Computed values

Crystal  Space group  Method  Remark  Result
tetragonal Cd4AsPI2  I-42m  r²SCAN+rVV10, harmonic  -  ratio of the lowest phonon gap's upper edge to its lower (1 if there is no gap) by r2SCAN 1.07; zero-point energy by r2SCAN 22.2 meV per atom; vibrational entropy at 298 K by r2SCAN 372.8 J/(mol K)
tetragonal CeNF  P4/nmm  DFT (r2SCAN)  -  isochoric heat capacity (50 K) 10.8 J/(mol K); isochoric heat capacity (100 K) 31.2 J/(mol K); isochoric heat capacity (200 K) 53.7 J/(mol K); isochoric heat capacity (298 K) 63.3 J/(mol K); isochoric heat capacity (600 K) 71.4 J/(mol K); isochoric heat capacity (1000 K) 73.5 J/(mol K)
a-In0.61Ga0.32Zn0.07O1.47  -  r²SCAN+rVV10  a learned potential made the glass  vibrational entropy at 300 K 2.61 k_B per atom; zero-point energy 63.2 meV/atom
cubic TiCrMn2  Fm-3m  DFT (r2SCAN)  -  cohesive energy 3.70 eV/atom; states at Fermi level 0.89 per eV per atom; unenhanced Sommerfeld coefficient 8.40 mJ/(mol K²); density 6.24 g/cm³